| Crystal | Space group | System | Functional | Result | expt. |
|---|---|---|---|---|---|
| manganese nickel antimonide MnNi₄Sb | C2/m, monoclinic | - | DFT-r2SCAN | electrons per atom (filled shells, Mn 3d) 5.7; band centre from the Fermi level (filled shells, Mn 3d) -3.09 eV; electrons per atom (filled shells, Ni 3d) 8.9; band centre from the Fermi level (filled shells, Ni 3d) -2.00 eV; electrons per atom (filled shells, Sb 5s) 1.6; band centre from the Fermi level (filled shells, Sb 5s) -11.05 eV | - |
| ordered CdS₀.₂₅Se₀.₅Te₀.₂₅ | R3m, rhombohedral | -2% biaxial strain in the (10-10) plane | HISS | volume 28 Å³ per atom | - |
| YRuSn | P4/nmm | - | DFT-r2SCAN | formation energy -0.6 eV per atom | - |
| TaNbPd4 | Pmmm | - | DFT-r2SCAN | resistivity times mean free path along worst axis 18.3 ×10⁻¹⁶ Ω m² | - |
| bismuth fluoride BiF₅ | C2/c, monoclinic | - | r²SCAN+rVV10 | energy above hull 17 meV/atom; cohesive energy 3.13 eV/atom; density 5.66 g/cm³; formation energy with spin-orbit coupling -1.879 eV/atom | BiF5 (I4/m): density 5400 kg/m³ (298 K) |
| Ag2InAlO4 | P-3m1 | - | DFT-r2SCAN | electron Frohlich coupling 0.844; electron polaron binding 54 meV; electron polaron mass 0.45 m_e; mean longitudinal polar phonon 64 meV | - |
| C₁₀H₁₁BrN₄ | P1̄, triclinic | - | r²SCAN+rVV10 | electron density of states mass 6.4 m_e; effective density of conduction states at 300 K 4.1e+20 per cm³; distance to the next conduction band 0.13 eV; hole mass 6.2 m_e; hole density of states mass 8.5 m_e; effective density of valence states at 300 K 6.2e+20 per cm³ | - |
| P4/nmm SnO(001) on Pm-3m Rb3AuO(100) | - | - | r²SCAN+rVV10 | work of separation 0.605 J/m²; shortest distance across 2.02 Å; interface dipole 2.73 eV | - |
| gadolinium iridium germanide GdIrGe₂ | Immm, orthorhombic | - | DFT-r2SCAN | plasma frequency 3.10 eV; rms Fermi velocity 4.90 ×10⁵ m/s; resistivity times mean free path 26.4 ×10⁻¹⁶ Ω m²; lowest plasma frequency 2.13 eV; highest plasma frequency 4.40 eV; resistivity times mean free path along best axis 13.4 ×10⁻¹⁶ Ω m² | - |
| titanium tin nitride Ti₅Sn₂N₃ | R3̄m, rhombohedral | - | DFT-r2SCAN | bulk modulus 165 GPa | - |
| CCa₂I₂N₂ | C2/m, monoclinic | - | r²SCAN+rVV10 shifted to the HSE06 gap | refractive index at long wavelengths 1.90; electronic permittivity 3.62; refractive index at 589 nm 1.95; birefringence at long wavelengths 0.231; birefringence at 589 nm 0.252; Abbe number 27 | - |
| ordered Hg₀.₅Zn₀.₅S | Pna2₁, orthorhombic | (010) surface, 11.9 Å film | EV93 | surface electron affinity 3.8 eV | - |